DFT results

Compound & Space group & Method & Result \\
\hline
Sr2SnSbSe5 & Cmc21 & r²SCAN+rVV10 & unit cell volume (36 atoms) 1019 Å³ \\
Ge2SbGaTe5 & P3m1 & rev-vdW-DF2 & volume of the unit cell 254.5 Å³; number of atoms in the cell 9; volume per atom 28.28 Å³ \\